Calculated properties

optB86b-vdW run on cubic ThO2 [#225] finished: formation energy = -4.1 eV/atom; vs measured: formation enthalpy -293 kcal/mol (fluorite, 298 K)
r²SCAN+rVV10 run on RhTe2–monolayer WSSe (Se side down) interface finished: unrelaxed work of separation = 0.304 J/m², spacing = 3.51 Å, work function of the contact = 5.198 eV, change of vacuum level on adding the sheet = 0.288 eV
DFT (r2SCAN) run on monoclinic BaSr4Pd [#12] finished: site moments (Ba) = 0.04 μB
r²SCAN + spin-orbit coupling run on hexagonal Ni2PdCu6 [#187] finished: spin magnetisation = 0.07 T
r²SCAN+rVV10 run on orthorhombic Al2PSbO8 [#65] finished: hole mass (harmonic mean over directions) = 1.425 m_e
r²SCAN+rVV10 run on BaSrTi2O6(100) [perovskite (110)] covered by Ga2Se3(010) finished: work of separation = 0.739 J/m², shortest distance across = 1.89 Å, interface dipole = 1.68 eV
DFT (r2SCAN) run on orthorhombic La5Ni2Ga3 [#63] finished: volume = 25 Å³/atom
r²SCAN+rVV10 run on rhombohedral NbS2 [#166] finished: width of hyperbolic range = 0.38 eV, mean interband ε2 from 800 to 2500 nm = 7.9
DFT (r2SCAN) run on tetragonal CaY2Si2 [#127] finished: electrons per atom (filled shells, Y 4d) = 2.2, band centre from the Fermi level (filled shells, Y 4d) = -1.76 eV, electrons per atom (filled shells, Si 3p) = 3.3, band centre from the Fermi level (filled shells, Si 3p) = -2.38 eV
DFT (r2SCAN) run on orthorhombic Ca5Pt [#62] finished: mean Bader charge (Pt) = -3.59 e
r²SCAN+rVV10 run on monoclinic K2SiS3 [#12] finished: distance to the next valence band = 0.02 eV
DFT (r2SCAN) run on orthorhombic BaAg2Au3 [#63] finished: states at the Fermi level per eV per atom of its element (Ba 5d) = 0.37, states at the Fermi level per eV per atom of its element (Ag 4d) = 0.052, states at the Fermi level per eV per atom of its element (Au 5d) = 0.057
DFT (r2SCAN) run on PrTl3 [Pm-3m] finished: states at Fermi level with spin-orbit coupling = 0.59 per eV per atom
r²SCAN+U run on CaBi2FeO6 [R3] finished: electrons per atom (filled shells, Bi 6s) = 1.6, band centre from the valence band top (filled shells, Bi 6s) = -8.81 eV, electrons per atom (filled shells, Bi 6p) = 1.3, band centre from the valence band top (filled shells, Bi 6p) = -4.15 eV, electrons per atom (filled shells, Fe 3d) = 5.6, band centre from the valence band top (filled shells, Fe 3d) = -6.05 eV
hybrid DFT (HSE06) run on Zn3SeS2 [Cc] finished: formation energy = -0.9 eV/atom
DFT (r2SCAN) run on hexagonal GaHf3N2 [#194] finished: net magnetic moment = 0.0 μB/atom
DFT (r2SCAN) run on antifluorite Li2Te, T = 300 K finished: lattice thermal conductivity = 8.8 W/(m K), isotopically pure lattice thermal conductivity = 9.5 W/(m K), lattice thermal conductivity in 100 nm grains = 5.4 W/(m K), lattice thermal diffusivity = 5.4 mm²/s, isochoric heat capacity = 1.62 MJ/(m³ K), heat capacity weighted anharmonic linewidth percent of frequency = 1.8
DFT (r2SCAN) run on orthorhombic Ca2AgAu [#26] finished: elastic constant (C44) = 17.3 GPa, elastic constant (C55) = 26.7 GPa, elastic constant (C66) = 25.2 GPa
DFT (r2SCAN) run on tetragonal Ca2MgZn4Al3 [#115] finished: mean interband ε2 from 800 to 2500 nm = 23
DFT (r2SCAN) run on ScPt2 [I41/amd] finished: absorption of a small sphere in water (400 to 700 nm) = 10 μm²/μm³, absorption of a small sphere in water (700 to 1350 nm) = 4.5 μm²/μm³
PBEsol+DMFT run on VCrNi10 [C2/m] finished: largest lasting moment of a d shell in the paramagnet = 1.544 μB, largest instantaneous moment of a d shell = 2.538 μB, mass enhancement of the quasiparticles = 1.922
r²SCAN+rVV10 run on non-crystalline SiO2-Y2O3-GeO2 (molar ratio 80:8.1:11.9) (remark: a learned potential made the glass) finished: density = 2.87 g/cm³
r²SCAN shifted to the HSE06 gap run on monoclinic FrNb(PO4)2 [#12] finished: refractive index at long wavelengths = 1.73, electronic permittivity = 3.00, refractive index at 589 nm = 1.77, birefringence at long wavelengths = 0.031, birefringence at 589 nm = 0.040, Abbe number = 25
hybrid DFT (HSE06) run on CaSb2Te4 [R-3m] finished: calculated least direct gap = 0.88 eV, calculated band gap with spin-orbit coupling = 0.52 eV
optB88-vdW run on S [Cmcm] finished: lowest optical phonon at the zone centre (negative if imaginary) = 64.06 cm⁻¹
r²SCAN with HSE06 band edges run on Cu2AlBS4 [I-4], Be on B's site, in the growth that favours it most (remark: further charges may be stable) finished: formation energy with Fermi level at valence band top (charge 0) = 0.33 eV, formation energy with Fermi level at valence band top (charge -1) = 1.21 eV
r²SCAN+rVV10 run on monoclinic In2AlAsSe3 [#8] finished: electron mass (along b) = 0.13 m_e, electron mass (at 4° from the normal to the ab plane) = 0.14 m_e, electron mass (at 4° from a) = 0.22 m_e
DFT (r2SCAN) run on cubic HfTaFeCo [#216] finished: states at the Fermi level = 0.54 per eV per atom
DFT (r2SCAN) run on tetragonal Hf2Ni2AlSb [#122] (remark: without LO-TO splitting) finished: highest zone-center phonon frequency = 329 cm-1
DFT (r2SCAN) run on trigonal YHfIrO6 [#163] finished: distance to the next valence band of its spin = 0.31 eV
r²SCAN+rVV10 with HSE06 band edges run on tetragonal RbNaS [#129], S monovacancy (remark: further charges may be stable) finished: emission width at 300 K (electron capture at charge +2) = 0.42 eV
DFT (r2SCAN) run on Gd6NpO12 [R-3], 237Np Mössbauer spectrum finished: isomer shift against NpAl2 (Np) = -61 mm/s